Computed values

| Formula | Symmetry | Case | Functional | Result | experiment |
|---|---|---|---|---|---|
| orthorhombic BaLa2O4 | Cmcm, orthorhombic | La_Ba^{0}, vs. pure elements, 28 atoms/cell | r²SCAN | defect formation enthalpy ΔHf -0.09 eV | - |
| monoclinic Fe4RhIr | C2/m, monoclinic | - | r²SCAN | site-resolved magnetic moment (Rh) 1.06 μB; site-resolved magnetic moment (Ir) 0.88 μB | - |
| orthorhombic Sc8Ru2Zn | Imm2, orthorhombic | - | r²SCAN | unscreened intraband plasma energy 1.84 eV; smallest principal Drude plasma energy ħω_p 1.17 eV; lowest plasmon frequency 12.63 eV; αs (opaque sample) 47 %; visible light transmittance of a 10 nm film 22 %; hyperbolic spectral bandwidth Δ(ħω) 0.00 eV | - |
| rhombohedral SrCoF6 | R-3, rhombohedral | - | r2SCAN+U | site-resolved magnetic moment (Co) 0.90 μB | - |
| tetragonal DyNi4As2 | P4_2/mnm, tetragonal | - | r²SCAN | plasma frequency ωp 2.8 eV; square root of the mean-square Fermi velocity 0.26 ×10⁶ m/s; ω_log 17 meV; root-mean-square phonon energy ħω_2 weighted by electron–phonon coupling 20 meV; product λ⟨ω²⟩ of electron-phonon coupling strength and mean-square phonon energy 99 meV²; phonon energy at which the cumulative electron-phonon coupling λ(ω) reaches half its total 18 meV | - |
| triclinic BaCrSn2F8 | P-1, triclinic | - | r2SCAN+U+rVV10 | average spin moment per Cr atom including induced moments 4 μB | - |
| cubic Zr6AgAu | Pm-3, cubic | - | r²SCAN | principal component of the electric field gradient at the zirconium site 11.9 ×10²¹ V/m²; Zr quadrupolar asymmetry parameter ηQ 0.11; Zr quadrupolar coupling magnitude 50.7 MHz; maximum zirconium nuclear quadrupole resonance (NQR) frequency 15.2 MHz; principal component of the electric field gradient at the silver site 0.00 ×10²¹ V/m²; principal component of the electric field gradient at the gold site 0.00 ×10²¹ V/m² | - |
| La2Pd4AgP3 | P-4m2 | - | r²SCAN | reflectance at a wavelength of 450 nm 43 %; reflectance at a wavelength of 550 nm 40 %; reflectance at a wavelength of 633 nm 43 %; reflectance at a wavelength of 650 nm 44 % | - |
| triclinic AuSI | P-1, triclinic | - | PET-MAD-S 1.6+D3(BJ) (machine-learned potential) | average volume per atom 28.7 Å^3/atom | - |
| NaKSeO4 | I-4 | - | GGA-PBEsol | lowest ω_opt(Γ) (< 0 if imaginary) 60.81 cm⁻¹; orientationally averaged electronic relative permittivity εr,∞ 2.091; orientationally averaged refractive index in the long-wavelength limit 1.446; refractive index difference ne − no -0.003 | - |
| 4H-carborundum | - | - | r²SCAN | bulk modulus B 228 GPa | bulk modulus = 220 GPa (4H, 300 K) |
| orthorhombic CaZr2TeO8 | Cmmm, orthorhombic | - | r²SCAN | Zr quadrupolar coupling magnitude 29.8 MHz; maximum zirconium nuclear quadrupole resonance (NQR) frequency 8.86 MHz; principal component of the electric field gradient at the tellurium site 5.22 ×10²¹ V/m²; Te quadrupolar asymmetry parameter ηQ 0.38 | - |
| triclinic C14H28MnN6O4S2 | P-1, triclinic | - | r2SCAN+rVV10 | G 6.7 GPa; tensile modulus 17.5 GPa; Poisson coefficient 0.30; density ρ 1.49 g/cc; K 13.8 GPa; universal anisotropy index A^U 3.3 | - |
| hexagonal Nb4SiC2Sb | P-6m2, hexagonal | - | GGA-PBEsol | enthalpy of formation -0.57 eV/atom | - |
| orthorhombic Sr3Ag3Zn8 | Immm, orthorhombic | - | r²SCAN | unscreened intraband plasma energy 4.47 eV; smallest principal Drude plasma energy ħω_p 3.95 eV; lowest plasmon frequency 10.35 eV; −ε′/ε″ (633 nm) 1.1; αs (opaque sample) 27 %; visible light transmittance of a 10 nm film 31 % | - |
| orthorhombic Mg4Sn3S7 | Imm2, orthorhombic | - | r2SCAN+D3(BJ)-ATM | average volume per atom 20.7 Å^3/atom | - |
| Re2O4Cl5 | P1 | - | r2SCAN+rVV10 | mh* (8° from c) 8.4 m_e; effective mass of holes at an angle of 8° to [1−10] 26 m_e | - |
| TiPdZnIn | F-43m | - | GGA-PBEsol | lowest ω_opt(Γ) (< 0 if imaginary) 116.4 cm⁻¹ | - |
| C4H2O4N2 | P21/c | - | r2SCAN+rVV10 | C 2p orbital occupancy per atom 1.9; normalized first moment of the occupied C 2p projected density of states about the VBM -6.36 eV; H 1s orbital occupancy per atom 0.5; normalized first moment of the occupied H 1s projected density of states about the VBM -7.60 eV; O 2p orbital occupancy per atom 4.6; normalized first moment of the occupied O 2p projected density of states about the VBM -2.96 eV | - |
| monoclinic Cu3RuF8 | P2_1, monoclinic | - | r2SCAN+U | D(EF) 0.31 per eV per atom | - |
| 2H-molybdenum sulfoselenide | P6_3mc, hexagonal | conduction electrons | HSE06 + spin-orbit coupling | thermoelectric power at 900 K and a carrier density of 1e+18 cm⁻³ -759 μV/K; thermoelectric power at 900 K and a carrier density of 1e+19 cm⁻³ -563 μV/K; thermoelectric power at 900 K and a carrier density of 1e+20 cm⁻³ -366 μV/K; thermoelectric power at 900 K and a carrier density of 1e+21 cm⁻³ -178 μV/K | - |
| orthorhombic UO2Cl2 (uranyl dichloride) | Pnma, orthorhombic | - | r2SCAN shifted to the HSE06 gap | direct optical absorption onset E_onset at 1 μm⁻¹ 3.48 eV; calculated absorption edge offset above Eg 0.05 eV; direct optical absorption onset E_onset at 10 μm⁻¹ 3.56 eV; linear absorption coefficient (direct transitions, 589 nm) 0.00 per μm; ideal solar cell efficiency for a 0.5 μm thick absorber with direct absorption only 1.4 % | - |
| tetragonal ordered ZrTiSb0.5As0.5 | I4mm, tetragonal | - | r²SCAN | ⟨q_Bader⟩(Zr) 1.20 e; ⟨q_Bader⟩(Ti) 0.72 e; ⟨q_Bader⟩(Sb) -1.88 e; ⟨q_Bader⟩(As) -1.95 e | - |
| Y4PdSn3 | Pmm2 | - | r²SCAN | mean imaginary part of the interband dielectric function from 800 to 2500 nm 30 | - |
| trigonal Ca2MgS3 | P-3m1, trigonal | - | r²SCAN | nearest-neighbour Mg–S distance 2.67 angstrom; nearest-neighbour Ca–S distance 2.81 angstrom | - |
| monoclinic Rb3Ni2PaO6 | C2/m, monoclinic | - | r2SCAN+U | B/G 2.13; vl 4.86 km s⁻¹; transverse wave speed cT 2.61 km s⁻¹; average speed of sound 2.91 km s⁻¹; θ_Debye 353 K; minimum lattice thermal conductivity 0.93 W m-1 K-1 | - |
| monoclinic Cs2Ag2PuTe4 | C2/m, monoclinic | - | r2SCAN+rVV10 | hole eff. mass (b direction) 0.51 m_e; mh* along a 2.7 m_e | - |
| tetragonal Cu2ZnBr4 | P-42m, tetragonal | - | AM05 | C13 21.64 GPa; C33 31.36 GPa; C44 16.88 GPa; Poisson's ratio νH in the Hill approximation 0.316; polycrystalline longitudinal sound velocity 2.837 km s⁻¹; polycrystalline transverse sound velocity 1.472 km s⁻¹ | - |
| monoclinic LiSr2PtO6 | P2_1/c, monoclinic | - | r²SCAN | principal component of the electric field gradient at the lithium site 0.02 ×10²¹ V/m²; principal component of the electric field gradient at the strontium site -2.84 ×10²¹ V/m²; Sr quadrupolar asymmetry parameter ηQ 0.78; Sr quadrupolar coupling magnitude 21.0 MHz; maximum strontium nuclear quadrupole resonance (NQR) frequency 3.32 MHz | - |
| orthorhombic CaCo2O4 | Pnma, orthorhombic | - | r2SCAN+U | Co 3d orbital occupancy per atom 7.2; normalized first moment of the occupied Co 3d projected density of states about the VBM -2.32 eV; O 2p orbital occupancy per atom 5.1; normalized first moment of the occupied O 2p projected density of states about the VBM -3.39 eV | - |
| AgMgAlF6 | P-31c | - | r²SCAN | enthalpy of formation -3.23 eV/atom | - |
| (201)-oriented tetragonal ZrP2S6 surface | P4_2/m, tetragonal | terminated by S over S | r²SCAN | out-of-plane displacement of outer sulfur atoms (positive away from the slab centre) -0.20 angstrom | - |